Simulation summary

crystal & symmetry & method & result \\
\hline
AuYSi & P-62m, hexagonal & r²SCAN & cell volume (9 atoms) 176.4 Å³; volume per atom 19.60 Å³ \\
Tl7K3Cl10 & Cm, monoclinic & r²SCAN+rVV10 & volume of the conventional unit cell 1381 Å³; number of atoms in the cell 40 \\